* TaNiGe (tantalum nickel germanide) in Pnma, No. 62: Ziman's formula (on r²SCAN's electron-phonon coupling, with PBEsol's spin-orbit correction) temperature coefficient of the phonon-limited resistivity at 300 K (r2SCAN, with any spin-orbit correction) 0.355 % per K
* Pt-In-Ga compound Pt3InGa2 in P6/mmm, No. 191, spin-orbit: if heavy: Ziman's formula (on r²SCAN's electron-phonon coupling, with PBEsol's spin-orbit correction) temperature coefficient of the phonon-limited resistivity at 300 K (r2SCAN, with any spin-orbit correction) 0.342 % per K
* Ta-V-Re compound Ta2VRe2 in I4/mmm, No. 139, spin-orbit: if heavy: Ziman's formula (on r²SCAN's electron-phonon coupling, with PBEsol's spin-orbit correction) temperature coefficient of the phonon-limited resistivity at 300 K (r2SCAN, with any spin-orbit correction) 0.375 % per K